Computed values

rhombohedral LiLaTi$_{2}$O$_{6}$ (R3); AM05; calculated energy gap 2.7 eV
monoclinic Na$_{9}$CeSi$_{4}$S$_{12}$ (C2); r²SCAN; d$_{NN}$(Si–S) 2.11 angstrom; d$_{NN}$(Na–S) 2.77 angstrom; d$_{NN}$(Ce–S) 2.89 angstrom
tetragonal LaAg$_{2}$As$_{2}$ (I4/mmm); r²SCAN; main component V$_{zz}$ of the EFG tensor at La 6.59 ×10²¹ V/m²; asymmetry parameter of the electric field gradient at La 0.00; unsigned quadrupole coupling constant (QCC) of La 32.8 MHz; highest ν$_{NQR}$(La) 7.03 MHz; main component V$_{zz}$ of the EFG tensor at Ag 0.93 ×10²¹ V/m²; asymmetry parameter of the electric field gradient at Ag 0.00
tetragonal TaVW (P4/nmm); r²SCAN; volumetric mass density 14.62 g/cm3; energy relative to competing phases 126 meV per atom; cohesive energy of the solid 6.89 eV/atom; total DOS at the Fermi energy 0.99 per eV per atom
orthorhombic MoCo$_{2}$B$_{4}$ (Immm); PBEsol; calculated energy gap 0.0 eV
monoclinic ordered In$_{0.625}$Ga$_{0.375}$Bi (C2/m); MACE-MPA-0 (machine-learned potential); G$_{VRH}$ 10.40 GPa; aggregate Young's modulus Y (VRH) 28.95 GPa; Poisson's ratio ν$_{H}$ in the Hill approximation 0.392; aggregate compressional wave velocity V$_{P}$ 2.600 km s⁻¹; transverse elastic wave velocity in the polycrystal 1.097 km s⁻¹; elastic-constant Debye temperature T$_{D}$ 119.5 K
monoclinic Cs$_{2}$TeSe$_{4}$ (C2/m); HSE06; calculated E$_{g}$ (direct) 1.88 eV
tetragonal Ti$_{2}$MoPt (P4/mmm); mBEEF; V/N 15 Å³ per atom
Mg8RhIn5 (I-4); r²SCAN; ε″ (interband, 0.5 eV) 175; ε″ (interband, 0.75 eV) 124; ε″ (interband, 1 eV) 81; ε″ (interband, 1.25 eV) 50; ε″ (interband, 1.5 eV) 34; ε″ (interband, 2 eV) 20
PuGa3 (R-3m); r²SCAN; density of states at the Fermi energy 0.58 per eV per atom
orthorhombic TaV$_{2}$O$_{6}$ (Amm2); r2SCAN+U; r.m.s. amplitude of vibration of oxygen parallel to the a axis at 298 K 0.067 angstrom; RMS atomic displacement (O, b axis, 298 K) 0.073 angstrom; rms displacement of O along c at 298 K 0.073 angstrom
HgCdTe (68.75% Hg)/Hg$_{0.375}$Cd$_{0.625}$S$_{0.0625}$Te$_{0.9375}$ heterostructure on CdTe(001); HSE06 with spin–orbit coupling; electron barrier from Hg$_{0.6875}$Cd$_{0.3125}$Te into Hg$_{0.375}$Cd$_{0.625}$S$_{0.0625}$Te$_{0.9375}$ 0.291 eV; hole barrier from Hg$_{0.6875}$Cd$_{0.3125}$Te into Hg$_{0.375}$Cd$_{0.625}$S$_{0.0625}$Te$_{0.9375}$ 0.147 eV; calculated band gap of Hg$_{0.6875}$Cd$_{0.3125}$Te 0.105 eV; calculated band gap of Hg$_{0.375}$Cd$_{0.625}$S$_{0.0625}$Te$_{0.9375}$ 0.543 eV